First-principles data

According to r2SCAN+U+rVV10, MnInBrCl₂ in P2₁/m, #11 has a total magnetic moment of 0.00 μB per formula unit.
According to DFT (r2SCAN), NaCu₂PdCl₆ in R3̄, #148 has a total magnetic moment per formula unit of 1.0 μB.
At the DFT (r2SCAN) level, GdCo₁₂B₆ in R3̄m, #166 shows a net magnetic moment of 2.54 μB per formula unit.
At the DFT (r2SCAN) level, La5CoGa in C2/c shows a net moment per formula unit of 0.22 μB.
At the r2SCAN+rVV10 level, TlCu₄Br₅ in I4̄, #82 shows a total magnetic moment of 0.00 μB per formula unit.
At the SCAN+rVV10 level, Cd2MnS3 in P63mc (remark: not the ground state) shows a total magnetic moment of 5.00 μB per formula unit.
At the optB88-vdW level, Na2NiGaF7 in Imma (remark: not the ground state) shows a total magnetic moment of 2.00 μB per formula unit.
At the hybrid DFT (HSE06) level, CaB₂O₄ in P2₁/c, #14 shows a total spin moment of 0.00 μB per formula unit.
According to r2SCAN+U, Lu2NiMnO6 in P21/c has a magnetic moment of 5.0 μB/formula unit.
According to DFT (r2SCAN), DyPaO4 in R-3m (remark: 4f moments left out) has a total spin moment of 0.00 μB per formula unit.
At the DFT (r2SCAN) level, Sr3Ca(O2)4 in P4/mmm shows a net moment per formula unit of 0.00 μB.
At the DFT (r2SCAN) level, CoNiAl₂ in Fm3̄m, #225 shows a net magnetic moment of 1.22 μB/formula unit.